First-principles data

crystal	symmetry	method	result
rhombohedral Ag₃Bi₃GeS₈	No. 166	r2SCAN meta-GGA	C11 111 GPa; C12 45.2 GPa; C13 43.7 GPa; C33 75.8 GPa; C44 12.9 GPa; C14 -1.3 GPa
Cu2MgS2	P-3m1	r2SCAN meta-GGA	C11 143 GPa; C12 72.6 GPa; C13 56.5 GPa; C33 161 GPa; C44 43.2 GPa; C14 3.9 GPa
rhombohedral Hf₂AlC	No. 166	r2SCAN meta-GGA	C11 308 GPa; C12 60.0 GPa; C13 66.8 GPa; C33 260 GPa; C44 90.9 GPa; C14 36.4 GPa
monoclinic Cd₅ZnO₆	No. 12	r2SCAN meta-GGA	C44 52.8 GPa; C55 54.7 GPa; C66 54.3 GPa; C15 0.9 GPa; C25 -3.9 GPa; C35 -2.8 GPa
rhombohedral Ti₃VSe₆	No. 148	r2SCAN meta-GGA	C11 123 GPa; C12 27.1 GPa; C13 31.6 GPa; C33 90.1 GPa; C44 49.3 GPa; C14 -1.5 GPa
monoclinic Hf₂Ti₃Ni₂	No. 12	r2SCAN meta-GGA	C44 64.1 GPa; C55 37.4 GPa; C66 73.8 GPa; C15 2.0 GPa; C25 -9.6 GPa; C35 25.3 GPa
monoclinic C₈H₁₅Cl₃HgN₂	No. 9	r2SCAN+rVV10	C46 -1.5 GPa
triclinic Mn₃FeCr₂(PO₄)₆	No. 1	r2SCAN+U	C44 53.1 GPa; C55 41.9 GPa; C66 56.2 GPa; C14 -8.4 GPa; C15 -6.9 GPa; C16 -3.7 GPa
trigonal LaMgPd₂P₂	No. 164	r2SCAN meta-GGA	C11 208 GPa; C12 111 GPa; C13 65.4 GPa; C33 85.1 GPa; C44 29.4 GPa; C14 26.1 GPa
monoclinic Ag₅SbO₄	No. 12	r2SCAN meta-GGA	C44 5.3 GPa; C55 39.3 GPa; C66 27.5 GPa; C15 -4.4 GPa; C25 -3.3 GPa; C35 4.4 GPa
tetragonal Y₂MnPt₃Al₄	No. 115	r2SCAN meta-GGA	C11 144 GPa; C12 109 GPa; C13 104 GPa; C33 175 GPa; C44 51.1 GPa; C66 49.7 GPa
orthorhombic ScCu₂Au	No. 59	r2SCAN meta-GGA	C44 54.6 GPa; C55 8.5 GPa; C66 36.0 GPa
monoclinic HfTiPd₂Sn₂	No. 6	r2SCAN meta-GGA	C46 -0.2 GPa
tetragonal Zr₅In₄Al	No. 123	r2SCAN meta-GGA	C11 174 GPa; C12 61.9 GPa; C13 72.5 GPa; C33 156 GPa; C44 84.5 GPa; C66 34.4 GPa
cubic BaCaMgIn	No. 216	r2SCAN meta-GGA	C11 36.2 GPa; C12 21.0 GPa; C44 25.7 GPa
rhombohedral La₄MgAgZn₂	No. 166	r2SCAN meta-GGA	C11 79.0 GPa; C12 34.2 GPa; C13 25.4 GPa; C33 86.5 GPa; C44 16.1 GPa; C14 -8.6 GPa
EuZrS3	Pnma	r2SCAN meta-GGA	C11 73.8 GPa; C12 39.1 GPa; C13 44.7 GPa; C22 138 GPa; C23 39.2 GPa; C33 89.5 GPa
CuGaTeS	Cc	r2SCAN meta-GGA	C44 46.0 GPa; C55 46.3 GPa; C66 22.0 GPa; C15 -1.6 GPa; C25 1.8 GPa; C35 -0.3 GPa
orthorhombic Sc₃CoAg₂	No. 65	r2SCAN meta-GGA	C11 144 GPa; C12 60.6 GPa; C13 70.5 GPa; C22 141 GPa; C23 72.0 GPa; C33 126 GPa
tetragonal Rh₄CuAl₅	No. 123	r2SCAN meta-GGA	C11 331 GPa; C12 129 GPa; C13 138 GPa; C33 296 GPa; C44 122 GPa; C66 118 GPa
monoclinic In₂AlCrS₆	No. 15	r2SCAN meta-GGA	C44 48.5 GPa; C55 30.4 GPa; C66 20.0 GPa; C15 3.3 GPa; C25 14.3 GPa; C35 -12.1 GPa
monoclinic Y₄Sb₂PS	No. 10	r2SCAN+rVV10	C11 140 GPa; C12 38.7 GPa; C13 55.2 GPa; C22 140 GPa; C23 55.1 GPa; C33 130 GPa
MgScNb2N4	P2/m	r2SCAN meta-GGA	C11 461 GPa; C12 136 GPa; C13 154 GPa; C22 463 GPa; C23 150 GPa; C33 449 GPa
monoclinic Y₃Co₂Ga₄	No. 12	r2SCAN meta-GGA	C44 53.7 GPa; C55 44.5 GPa; C66 63.8 GPa; C15 14.7 GPa; C25 -5.4 GPa; C35 -13.6 GPa
orthorhombic La₄Au₃Zn	No. 25	r2SCAN meta-GGA	C11 80.5 GPa; C12 50.6 GPa; C13 50.0 GPa; C22 89.0 GPa; C23 51.6 GPa; C33 87.8 GPa
tetragonal Zr₄CrZn₃	No. 123	r2SCAN meta-GGA	C11 148 GPa; C12 88.8 GPa; C13 89.8 GPa; C33 136 GPa; C44 72.1 GPa; C66 66.3 GPa
orthorhombic UCoB₄	No. 55	r2SCAN meta-GGA	C11 551 GPa; C12 81.1 GPa; C13 99.4 GPa; C22 547 GPa; C23 92.7 GPa; C33 342 GPa
LaSiBO5	P31	r2SCAN meta-GGA	C15 -2.6 GPa
trigonal CaAlGe₂	No. 164	r2SCAN meta-GGA	C11 133 GPa; C12 41.4 GPa; C13 29.7 GPa; C33 88.8 GPa; C44 40.7 GPa; C14 10.9 GPa
Ba2IrPtSn4	Amm2	r2SCAN meta-GGA	C11 101 GPa; C12 69.0 GPa; C13 36.4 GPa; C22 120 GPa; C23 39.2 GPa; C33 74.7 GPa
monoclinic diarsenic trioxide	No. 4	r2SCAN+rVV10	C11 59.1 GPa; C12 16.1 GPa; C13 17.6 GPa; C22 51.9 GPa; C23 4.6 GPa; C33 22.4 GPa
tetragonal AgPb₄O₄Cl	No. 85	r2SCAN+rVV10	C11 53.9 GPa; C12 20.0 GPa; C13 10.7 GPa; C33 36.0 GPa; C44 13.7 GPa; C66 20.6 GPa